Cu4VO4 [P21/m]
functional: r2SCAN+U
cell volume V: 199.3 Å³
number of atoms in the cell: 18

SiSe2 [I-42d]
functional: PBEsol
cell volume V (Z = 4): 305.2 Å³

FeNi5Au2N2 [I4/mmm]
functional: r²SCAN
cell volume V (Z = 2): 223.3 Å³

Sc5Pb3 [P6_3/mcm]
functional: B3LYP
cell volume V (16 atoms): 397.8 Å³